Crystal	Symmetry	Case	Method	Result
cubic Be$_{3}$Te$_{4}$Zn	P-43m	$\mathrm{Li_{Zn}}$ center, in the growth regime where the defect forms most readily	r²SCAN with HSE06 band edges	E$_{form}$ at the VBM (q = +1) 1.86 eV; E$_{form}$ at the VBM (q = 0) 1.10 eV; E$_{form}$ at the VBM (q = -1) 1.22 eV
monolayer MoSe2 on Pd(111)	-	-	r²SCAN+rVV10	unrelaxed work of separation W$_{sep}$ 1.29 J/m2; interfacial spacing 2.39 Å; WF of the contact 5.33 eV; vacuum level with the sheet relative to that without it -0.533 eV